DFT results

anisotropic Eliashberg theory in r²SCAN gives LiNi4H5 (space group I4/m) (spin-orbit: if heavy) an anisotropic Eliashberg Tc (r2SCAN, with any spin-orbit correction) of 2.7 K.
anisotropic Eliashberg theory in r²SCAN predicts that C6Nb5Zr (space group C2/m) has an anisotropic Eliashberg Tc (r2SCAN, with any spin-orbit correction) of 12.1 K.